Computed values

Compound & Symmetry & System & Method & Remark & Result & observed \\
\hline
VCrGeC & P-3m1 & - & DFT (r2SCAN) & - & elastic stiffness C11 296 GPa; elastic stiffness C12 105 GPa; elastic stiffness C13 108 GPa; elastic stiffness C33 311 GPa; elastic stiffness C44 110 GPa; elastic stiffness C14 -4.0 GPa & - \\
K3BS3 & P21/c & - & r2SCAN+rVV10 & - & per-axis rms displacement of K atoms from equilibrium at 298 K 0.165 Å; per-axis rms displacement of B atoms from equilibrium at 298 K 0.128 Å; per-axis rms displacement of S atoms from equilibrium at 298 K 0.147 Å & - \\
amorphous Sr–Ti–O (20 at.% Sr, 20 at.% Ti and 60 at.% O) & - & hydrogen replacing oxygen, mean over sites & hybrid DFT (HSE06) & this method failed its lab check; a learned potential made the glass; only 1 of 6 sites gave a value & effective correlation energy U_eff at q = 0 0.46 eV & - \\
BaAg2TeSe4 & I222 & - & r2SCAN+rVV10 & - & 4d-projected local density of states at the Fermi level per eV per silver atom 0.003; 5d-projected local density of states at the Fermi level per eV per barium atom 0.004; 5s-projected local density of states at the Fermi level per eV per tellurium atom 0.00; 5p-projected local density of states at the Fermi level per eV per tellurium atom 0.038; 4p-projected local density of states at the Fermi level per eV per selenium atom 0.015 & - \\
chalcopyrite BeSnP2 & - & neutral tin vacancy, Sn-rich & DFT (r2SCAN) & ends as P on Sn's site beside a vacancy of P & change in total magnetization 0.0 μB & - \\
SrMg4Ga & Cmcm & - & DFT (r2SCAN) & - & worst-axis resistivity scaling figure of merit ρ0 × λ 24.5 ×10⁻¹⁶ Ω m² & - \\
Zr3Pd4As4 & Pm & - & r2SCAN with spin–orbit coupling & The undoped crystal's own electrons and holes change the coefficient by 10 μV/K or more up to 10²⁰ per cm³ at 300 K, up to 10²¹ at 600 K and up to 10²¹ at 900 K, and the second set's often at heavier doping and lower temperature too. Those values, of which some even have their sign reversed, hang on the overlap, and on giving electrons and holes the same relaxation time. r2SCAN can close a real gap. HSE06 gives these bands no gap & undoped Seebeck coefficient α at 300 K (scattering rate ∝ DOS) 2 μV/K; undoped Seebeck coefficient α at 600 K (scattering rate ∝ DOS) 8 μV/K; undoped Seebeck coefficient α at 900 K (scattering rate ∝ DOS) 16 μV/K & - \\
alpha-thorium dicarbide & C2/c & - & vdW-DF3-opt2 & - & enthalpy of formation -0.3 eV per atom & formation enthalpy -117.2 kJ/mol (monoclinic, 298 K) \\
Rb4BiGa(IO3)10 & C2 & - & r2SCANh & - & enthalpy of formation -0.7 eV per atom & - \\
Sm2Pt2O7 & Fd-3m & - & DFT (r2SCAN) & - & cell volume per atom 13 A^3/atom & - \\
CsBiHgTe3 & Cmcm & - & r2SCAN+rVV10 & - & hole eff. mass (a direction) 0.34 m0; b-axis hole mass mh,b 0.91 m0; m*h,∥c 1.2 m0 & - \\
K4Pa3UO12 & Im-3m & - & DFT (r2SCAN) & - & nearest-neighbour bond length d(U–O) 2.16 Å; nearest-neighbour bond length d(Pa–O) 2.17 Å; nearest-neighbour bond length d(K–O) 3.07 Å & - \\
Mg8MoSn7Sb15Te & P1 & - & hybrid DFT (HSE06) & - & calculated band gap Eg 0.7 eV & - \\
beta-gallium oxide & - & selenium replacing oxygen, site 4i at 0.16 0 0.61, in the growth that favours it most & r2SCAN with HSE06 band edges & further charges may be stable & charge-state +4 formation energy (EF at the VB maximum) -3.38 eV; charge-state +3 formation energy (EF at the VB maximum) -2.00 eV; charge-state 0 formation energy (EF at the VB maximum) 2.21 eV & - \\
alpha-ThSi2-type lanthanum disilicide & - & - & DFT (r2SCAN) & - & superconducting critical temperature Tc at μ* = 0.10 3.1 K; superconducting critical temperature Tc at μ* = 0.16 1.0 K & - \\
ThRhAl & P-62m & (11-21) facet & DFT (r2SCAN) & - & specific surface energy 1.4 J m⁻² & - \\
La4Ni3Sb8 & P-4m2 & - & r2SCAN+rVV10 & - & electron occupation of the 5d subshell per lanthanum atom 2.2; centre of gravity of the occupied La 5d states with respect to the Fermi energy -2.50 eV; electron occupation of the 4f subshell per lanthanum atom 0.2; centre of gravity of the occupied La 4f states with respect to the Fermi energy -1.60 eV; electron occupation of the 3d subshell per nickel atom 8.9; centre of gravity of the occupied Ni 3d states with respect to the Fermi energy -1.77 eV & - \\
Er2Zn(SO4)2(TeO3)2 & P-1 & - & DFT (r2SCAN) & - & electric field gradient Vzz at Zn -4.86 ×10²¹ V/m²; (Vxx − Vyy)/Vzz at the Zn site 0.65; Zn NQCC (absolute value) 14.3 MHz; highest pure quadrupole resonance frequency of zinc 4.02 MHz; electric field gradient Vzz at Te -49.4 ×10²¹ V/m²; (Vxx − Vyy)/Vzz at the Te site 0.14 & - \\
NbS2H & R3m & - & DFT (LDA) & without LO-TO splitting & highest optical phonon frequency at Γ 1521 cm^-1 & - \\
Ba2C12HF & P-6m2 & - & DFT (r2SCAN) & - & electrical resistivity of a square nanowire 8 nm wide at 300 K (r2SCAN, with any SOC correction) 13.9 uOhm cm; phonon-limited resistivity at 77 K from the Ziman formula (r2SCAN, including any spin-orbit correction) 1.41 uOhm cm; ωp (r2SCAN + SOC correction, if any) 4.42 eV; resistivity anisotropy ρ_max/ρ_min 137.91; phonon-limited resistivity along the most conductive direction at 300 K 6.75 uOhm cm & - \\
SrIn4Bi2 & C2/m & on the lattice of BaIn4Bi2 & N12 & - & calculated band gap Eg 0.0 eV & - \\
C18H18N2O6 & P-1 & - & r2SCAN+rVV10 & - & Bader partial charge averaged over C sites 0.40 e; Bader partial charge averaged over H sites 0.16 e; Bader partial charge averaged over O sites -1.22 e; Bader partial charge averaged over N sites -1.33 e & - \\
ScSnSe3 & Cmc21 & - & HSE06 with spin–orbit coupling & - & ni(300 K) 1.7e+21 per cm³; ni(600 K) 1.7e+21 per cm³; ni(900 K) 1.7e+21 per cm³ & - \\
AgInTe2 (silver indium telluride) & I-42m & +0.5% biaxial strain in the (110) plane & DFT (r2SCAN) & - & min. optical phonon freq. at Γ (imag. as negative) 33.81 cm^-1; average ε∞ 7.595; mean long-wavelength refractive index 2.756 & unstrained AgInTe2 (I-42d): electronic permittivity 6.48 (300 K, E perpendicular to [111]); unstrained AgInTe2 (chalcopyrite, I-42d): refractive index 3.4 \\
AlBN2 & P-4m2 & neutral nitrogen vacancy (next to 4 B), 32-atom cell & DFT-PBEsol & doubtful & net spin magnetization integrated over the cell 0.121 μB; largest atomic spin magnetic moment 0.002 μB & - \\
Sr2PtZn2 & C2/m & - & DFT (r2SCAN) & - & Drude plasma energy ħΩ_p 3.25 eV; √⟨v_F²⟩ 4.27 ×10⁵ m/s; resistivity–mean free path product (ρλ) 22.0 ×10⁻¹⁶ Ω m²; lowest free-carrier plasma energy 2.76 eV; Drude plasma energy (maximum over directions) 3.82 eV; product of bulk resistivity and mean free path (ρ0λ) along the optimal axis 16.6 ×10⁻¹⁶ Ω m² & - \\
Sr2Mg4GaSn3 & P-4m2 & - & DFT (r2SCAN) & - & bare intraband plasma frequency ħω_p 3.95 eV; unscreened plasma energy (minimum over polarisation directions) 0.93 eV; lowest bulk plasmon energy 11.71 eV; solar absorptance αs (opaque) 48 %; luminous transmittance T_lum for a 10 nm thin film 24 %; width of the hyperbolic frequency range 0.59 eV & - \\
BaAu11Ge & C2/m & - & DFT (r2SCAN) & - & Ge NQCC (absolute value) 47.2 MHz; highest pure quadrupole resonance frequency of germanium 7.82 MHz & - \\
monoclinic Pt5Se4(001)/orthorhombic LaInO3(100) junction & - & - & r2SCAN+rVV10 & this method failed a lab check: work of separation & interfacial work of separation 0.84 J m⁻² & - \\
Ce2FeIr3Si4 & P-4m2 & - & DFT (r2SCAN) & - & N(EF) including spin-orbit coupling 0.48 per eV per atom & - \\
LaBi2O4I & P4/mmm & - & r2SCAN+rVV10 & - & shear modulus μ 39 GPa; modulus of elasticity 98 GPa & - \\
Ti6RuCu5 & Cm & neutral titanium vacancy (site 3 of 4), 36-atom cell, from the pure elements & MACE-MPA-0 (machine-learned potential) & - & E_form 2.5 eV & - \\